First-principles data

We ran r²SCAN with HSE06's shift on amorphous Ge26Se38Te36 (remark: a learned potential made the glass; this method failed a lab check: Tauc gap, between like materials) and found that its computed band gap energy by the Tauc method is 0.984 eV. When a-Si0.31Zr0.24Al0.23B0.22Ox is calculated with r²SCAN with HSE06's shift (remark: a learned potential made the glass), the computed band gap energy by the Tauc method is 5.67 eV and the n at 633 nm is 1.695. When a-Ta0.45Si0.3Hf0.25Ox is calculated with r²SCAN with HSE06's shift (remark: a learned potential made the glass), the computed band gap energy by the Tauc method is 5.076 eV and the n at 633 nm is 1.886. When amorphous Hf77Zr14Ta9 oxide is calculated with r²SCAN with HSE06's shift (remark: a learned potential made the glass), the computed band gap energy by the Tauc method is 5.163 eV and the n at 633 nm is 2.105. We ran r²SCAN with HSE06's shift on a-Sn0.55In0.29Al0.16Ox (remark: a learned potential made the glass) and found that its computed band gap energy by the Tauc method is 2.50 eV and its n at 633 nm is 2.017. When a-Ge–Si–Te (36 at.% Ge, 31 at.% Si and 33 at.% Te) is calculated with r²SCAN with HSE06's shift (remark: a learned potential made the glass; this method failed a lab check: Tauc gap, between like materials), the computed band gap energy by the Tauc method is 0.565 eV. When amorphous Ge14Se58S14Te14 is calculated with r²SCAN with HSE06's shift (remark: a learned potential made the glass; this method failed a lab check: Tauc gap, between like materials), the computed band gap energy by the Tauc method is 1.35 eV. We ran r²SCAN with HSE06's shift on a-Al0.75Zr0.25Ox (remark: a learned potential made the glass) and found that its computed band gap energy by the Tauc method is 5.567 eV and its n at 633 nm is 1.824. We ran r²SCAN with HSE06's shift on a-Ge–Te–S (8 at.% Ge, 75 at.% Te and 17 at.% S) (remark: a learned potential made the glass; this method failed a lab check: Tauc gap, between like materials) and found that its computed band gap energy by the Tauc method is 0.589 eV. We ran r²SCAN with HSE06's shift on amorphous silicon aluminum oxynitride (Si0.54Al0.46O1.159N0.407) (remark: a learned potential made the glass) and found that its computed band gap energy by the Tauc method is 5.532 eV and its n at 633 nm is 1.685. When a-Ge–Si–Te (22 at.% Ge, 14 at.% Si and 64 at.% Te) is calculated with r²SCAN with HSE06's shift (remark: a learned potential made the glass; this method failed a lab check: Tauc gap, between like materials), the computed band gap energy by the Tauc method is 0.659 eV. When amorphous Si53Al47 oxynitride with 37% N is calculated with r²SCAN with HSE06's shift (remark: a learned potential made the glass), the computed band gap energy by the Tauc method is 5.33 eV and the n at 633 nm is 1.775.